r²SCAN predicts that orthorhombic In4LaPd [Cmcm, no. 63] has a bulk modulus K of 71 GPa. r²SCAN predicts that trigonal NbO6SbSr [P-31c, no. 163] has a bulk modulus K of 99 GPa. r2SCAN+rVV10 gives orthorhombic ClF8OSb [Pna21, no. 33] a bulk modulus K of 16 GPa. r²SCAN predicts that tetragonal BHf2Pd2Rh4 [I4/mmm, no. 139] has a bulk modulus K of 228 GPa. r²SCAN gives tetragonal AlFe6V [P4/mmm, no. 123] a bulk modulus K of 155 GPa. GGA-PBEsol gives Ag2In4BiSbSe4 [C222] a bulk modulus K of 47 GPa. r²SCAN gives orthorhombic GaGe3Sr3 [Imm2, no. 44] a bulk modulus K of 45 GPa. r²SCAN predicts that orthorhombic La2MoN3 [Immm, no. 71] has a bulk modulus K of 154 GPa. r²SCAN predicts that trigonal Mg3SSe2 [P-3m1, no. 164] has a bulk modulus K of 70 GPa. PET-OMAD-S (machine-learned potential) predicts that hexagonal C2MgSiTi4 [P-6m2, no. 187] has a bulk modulus K of 115 GPa. r²SCAN gives monoclinic AgPSe3 [C2/m, no. 12] a bulk modulus K of 22 GPa. MACE-MPA-0 (machine-learned potential) predicts that YZr3 [Pmm2] has a bulk modulus K of 79 GPa.